First-principles data

Within r2SCAN, LaHgSi (Cmcm) is found to have an interband ε2 (0.5 eV) of 28, an interband ε2 (0.75 eV) of 26, an interband ε2 (1 eV) of 30, an interband ε2 (1.25 eV) of 32, an interband ε2 (1.5 eV) of 28 and an interband ε2 (2 eV) of 23.
Within r2SCAN, Tb4RhCd (F-43m) is found to have an interband ε2 (0.5 eV) of 75, an interband ε2 (0.75 eV) of 48, an interband ε2 (1 eV) of 40, an interband ε2 (1.25 eV) of 36, an interband ε2 (1.5 eV) of 20 and an interband ε2 (2 eV) of 19.
NbW3 (P4/mmm) was studied in r2SCAN, where its interband ε2 (3 eV) equals 20 and its interband ε2 (5 eV) equals 22.
Within r2SCAN, SrIrIn (C2/m) is found to have an interband ε2 (3 eV) of 12 and an interband ε2 (5 eV) of 5.1.